Simulation summary

optB86b-vdW predicts that HgSnBi2 in I-42d (remark: doubtful: it includes the strain energy of another functional's geometry) has a formation energy per atom of 0.17 eV per atom. r2SCAN predicts that Sr6MnN5 in P63/mcm has a one-dimensional r.m.s. amplitude of vibration of strontium atoms at 298 K of 0.097 Å, a one-dimensional r.m.s. amplitude of vibration of manganese atoms at 298 K of 0.077 Å and a one-dimensional r.m.s. amplitude of vibration of nitrogen atoms at 298 K of 0.102 Å. r2SCAN predicts that AlZn₄Ag₂ in R-3m has an orbital-resolved DOS at E_F for Ag 4d (eV⁻¹ per Ag atom) of 0.037, an orbital-resolved DOS at E_F for Zn 3d (eV⁻¹ per Zn atom) of 0.009 and an orbital-resolved DOS at E_F for Al 3p (eV⁻¹ per Al atom) of 0.31. r2SCAN predicts that Al₂CoV in P4/mmm has an Im ε_inter at ħω = 3 eV of 11 and an Im ε_inter at ħω = 5 eV of 7.7.